HSE06 hybrid DFT run on Cs2BeSiO4 in F-43m finished: calculated min. direct gap = 7.39 eV
r2SCAN meta-GGA run on orthorhombic calcium tin oxide CaSn2O5 in Cmcm finished: magnetic moment = 0.00 μ_B/atom